DFT results

Mo2GdLiO8 (space group I-4, No. 82)
functional: r²SCAN+U
formation energy from the elements: -2.5 eV/atom

Ge4Si5O18 (space group C2)
functional: DFT-r2SCAN
formation energy from the elements: -2.5 eV/atom

BiVO5 (space group C2/c, No. 15)
functional: TM
formation energy from the elements: -1.5 eV/atom

Ba2CuTeO6 (space group C2/m)
functional: revPBE+D3
formation energy from the elements: -1.8 eV/atom

Mn5GeO12 (space group Cmmm, No. 65)
functional: DFT-HSE06
formation energy from the elements: -1.6 eV/atom

Al2Ga9Y3 (space group Immm, No. 71)
functional: DFT-r2SCAN
formation energy from the elements: -0.5 eV/atom

Hf2TiS4Se2 (space group P-3m1, No. 164)
functional: rVV10
formation energy from the elements: -1.4 eV/atom

SnHg2SiAs4 (space group I-4, No. 82)
functional: SevenNet-0 (machine-learned potential)
formation energy from the elements: 0.0 eV/atom

GaAs0.378Sb0.622 (space group F-43m, No. 216), random substitutional alloy
functional: r²SCAN+rVV10
formation energy from the elements: -0.3 eV/atom

In2BaCl2Br2 (space group C2/m)
functional: DFT (LDA)
remark: doubtful: it includes the strain energy of another functional's geometry
formation energy from the elements: -1.5 eV/atom

MgCuAuAl (space group F-43m)
functional: DFT-r2SCAN
formation energy from the elements: -0.3 eV/atom

SnBi4S7 (space group Cm)
functional: r²SCAN+rVV10
formation energy from the elements: -0.5 eV/atom

Al2CoSe4 (space group I-42m, No. 121)
functional: r²SCAN+rVV10
formation energy from the elements: -0.8 eV/atom

C11H13NO3S (space group P-1, No. 2)
functional: r²SCAN+rVV10
formation energy from the elements: -0.2 eV/atom

Pt3Co5Ge4 (space group Pm, No. 6)
functional: SOGGA
remark: doubtful: it includes the strain energy of another functional's geometry
formation energy from the elements: -0.2 eV/atom

InCl3 (space group C2/m)
functional: r²SCAN+D3
formation energy from the elements: -1.5 eV/atom
measured: formation enthalpy = -128.4 kcal/mol (298 K)

Ti6CO2 (space group P-31m, No. 162)
functional: DFT-PBEsol
formation energy from the elements: -1.5 eV/atom

InCu4B6Se6 (space group R-3, No. 148)
functional: r²SCANh
formation energy from the elements: -0.2 eV/atom

Sn7BeBa8O16 (space group P1, No. 1)
functional: r²SCANh
formation energy from the elements: -2.3 eV/atom

A15 IrTi3
functional: r²SCAN+rVV10, corrected for spin-orbit coupling
formation energy from the elements: -0.6 eV/atom

BiHgNa2 (space group Cmcm, No. 63)
functional: DFT-PBEsol
formation energy from the elements: -0.3 eV/atom

CuCrTi2S6 (space group P312)
functional: DFT-r2SCAN
formation energy from the elements: -1.2 eV/atom

TlPO4·H2O (space group P-1, No. 2)
functional: DFT-r2SCAN
formation energy from the elements: -1.5 eV/atom

LiNaKAs (space group R3m, No. 160)
functional: DFT-r2SCAN
formation energy from the elements: -0.6 eV/atom